Computed values

Crystal & Symmetry & Functional & Result \\
\hline
Ca2NiGa3Al4 & P-4m2 & r2SCAN+rVV10 & volume of the conventional unit cell (10 atoms) 187.2 Å³ \\
Sr$_{2}$RuNbO$_{6}$ & P2$_{1}$/c & DFT (r2SCAN) & unit cell volume (20 atoms) 251.6 Å³ \\
anatase-type ZrO2 & I41/amd & DFT (r2SCAN) & volume of the unit cell (Z = 4) 172.3 Å³ \\
BeCdSn2SbAs3 & Cm & DFT-PBEsol & unit cell volume (Z = 2) 417.0 Å³; volume per atom 26.06 Å³ \\
NbW$_{2}$Si$_{6}$ & C222 & hybrid DFT (HSE06) & unit cell volume 245.2 Å³; number of atoms in the cell 18; volume per atom 13.62 Å³ \\
NdYSc$_{2}$O$_{6}$ & Pmc2$_{1}$ & DFT (r2SCAN) & unit cell volume (Z = 2) 252.2 Å³ \\
MgTiO$_{3}$ (magnesium titanate) & C2/m & MACE-MPA-0+D3(BJ) (machine-learned potential) & unit cell volume (20 atoms) 211.7 Å³ \\
Ti$_{3}$Nb$_{2}$Al$_{2}$ & R-3m & DFT-PBEsol & cell volume (hexagonal axes, Z = 3) 347.7 Å³ \\
AuI & P42/ncm & r2SCAN+D4 & cell volume 262.7 Å³; number of atoms in the cell 8; volume per atom 32.84 Å³ \\
La$_{4}$Mg$_{3}$Ag$_{10}$ & Cmce & DFT (r2SCAN) & cell volume V 1543 Å³; number of atoms in the cell 68 \\
NbVN$_{2}$ & P-6m2 & MACE-MPA-0 (machine-learned potential) & unit cell volume 39.46 Å³; number of formula units Z 1; volume per atom 9.865 Å³ \\
LaAlSc2O6 & P3m1 & DFT-PBE & volume of the unit cell 120.4 Å³; number of formula units Z 1; volume per atom 12.04 Å³ \\
ZrBe2P2 & P63/mmc & DFT (r2SCAN) & volume of the conventional unit cell (Z = 2) 141.1 Å³ \\
La$_{3}$Ag$_{3}$Bi$_{4}$ & I-43d & MACE-MPA-0 (machine-learned potential) & volume of the unit cell 1133 Å³; number of atoms in the cell 40 \\
Li3Mg & Fm-3m & DFT-PBEsol & unit cell volume (16 atoms) 319.3 Å³; volume per atom 19.95 Å³ \\
KMn$_{2}$Sb$_{2}$ & I4/mmm & DFT (r2SCAN) & unit-cell volume 269.8 Å³; number of atoms in the cell 10 \\
FeCo$_{2}$Mn$_{2}$ & I4/mmm & MACE-MPA-0 (machine-learned potential) & cell volume V (Z = 2) 108.5 Å³ \\
Pd$_{4}$Ni$_{3}$Ga & I4/mmm & MACE-MPA-0 (machine-learned potential) & unit cell volume (Z = 2) 217.6 Å³ \\
LaNiIrH2 & P-6m2 & DFT (r2SCAN) & unit cell volume (5 atoms) 62.75 Å³ \\
TiMo$_{2}$C$_{2}$ & C2/c & DFT (r2SCAN) & cell volume 234.0 Å³; number of atoms in the cell 20 \\
ZnCdSeS & Pm & Stillinger-Weber (force field) & unit cell volume 189.6 Å³; number of formula units Z 2 \\
ordered Ga$_{0.75}$Al$_{0.25}$N & P3m1 & DFT-PBEsol & volume of the unit cell (8 atoms) 89.11 Å³ \\
alpha-strontium metatantalate & - & BLYP & conventional cell volume (36 atoms) 501.5 Å³; volume per atom 13.93 Å³ \\
Zn$_{2}$Cd$_{2}$STe$_{3}$ & C2 & DFT-PBEsol & cell volume 453.0 Å³; number of formula units Z 2; volume per atom 28.31 Å³ \\